First-principles data

DFT (LDA) predicts that WOBr2I2 (P-1) has a DOS within ~0.4 eV of E_F of 0.299 states/eV per atom.

DFT (PBEsol) predicts that Ag2Au3In (Pmmn) has a DOS within ~0.4 eV of E_F of 0.269 states/eV per atom.

DFT (r2SCAN) predicts that neutral La_i in Ge2La2Mg (P4/mbm) (30-atom simulation cell) has a DOS within ~0.4 eV of E_F of 0.407 states/eV per atom.

r2SCAN+rVV10 gives CMn6N2 (P-31m) a DOS within ~0.4 eV of E_F of 0.524 states/eV per atom, a spin polarisation of the electronic states near the Fermi level of -10.01 % and a maximum spin magnetic moment on a single atom of 2.491 μB.

MS2 predicts that Al2GaHf (Fmmm) has a DOS within ~0.4 eV of E_F of 0.304 states/eV per atom.

DFT (PBEsol) gives Cr2Hf6In3Nb (Cmmm) a DOS within ~0.4 eV of E_F of 0.771 states/eV per atom, a Voigt–Reuss–Hill shear modulus of 56.64 GPa, a VRH-averaged elastic modulus E of 147.8 GPa, an ω_max(Γ) of the simulation cell of 221.7 cm⁻¹, a ΔH_mix relative to Hf2CrIn (P4/mmm) and Hf2NbIn (P4/mmm) of 17.79 meV/atom and a Voigt-Reuss-Hill Poisson ratio ν_VRH of 0.305.

DFT (PBEsol) predicts that Ge4NiPt (P2/m) ((1,1) superlattice) has a DOS within ~0.4 eV of E_F of 0.381 states/eV per atom, a Voigt–Reuss–Hill shear modulus of 57.42 GPa, a VRH-averaged elastic modulus E of 149.9 GPa, an ω_max(Γ) of the simulation cell of 267.0 cm⁻¹, a Voigt-Reuss-Hill Poisson ratio ν_VRH of 0.305 and a longitudinal wave velocity of the polycrystalline aggregate of 4.701 km/s.

DFT (r2SCAN) predicts that Cr_V in D022 Al3V (20% Cr doping) has a DOS within ~0.4 eV of E_F of 0.295 states/eV per atom, a spin polarisation of the electronic states near the Fermi level of 11.50 %, a net spin magnetisation per cell of 1.133 μB and a maximum spin magnetic moment on a single atom of 2.010 μB.

hybrid DFT (HSE06) gives Ga8RuU2 (P4/mmm) (remark: not the ground state) a DOS within ~0.4 eV of E_F of 0.317 states/eV per atom and a spin polarisation of the electronic states near the Fermi level of -3.24 %.

DFT (r2SCAN) gives F4Ta (Fmmm) a DOS within ~0.4 eV of E_F of 0.459 states/eV per atom.

r2SCAN+SOC predicts that CoSi2 (Cmce) has a DOS within ~0.4 eV of E_F of 0.275 states/eV per atom.

rVV10 gives HfZr2TiTe8 (P2/m) (at 4 GPa) a DOS within ~0.4 eV of E_F of 0.398 states/eV per atom.

hybrid DFT (HSE06) predicts that Ti2Ni3Cu3 (R32) has a DOS within ~0.4 eV of E_F of 0.322 states/eV per atom.

DFT (LDA) gives Cl_Te (site 1 of 6) in Mo3Se2Te6Ti (P3m1) (1/18 substitution) a DOS within ~0.4 eV of E_F of 0.456 states/eV per atom.

vdW-DF-C09 predicts that CoMgPtSi2 (C2/m) ((1,1) superlattice) has a DOS within ~0.4 eV of E_F of 0.500 states/eV per atom.

SCAN+rVV10 predicts that Co9Se8 (I4/mmm) has a DOS within ~0.4 eV of E_F of 0.512 states/eV per atom.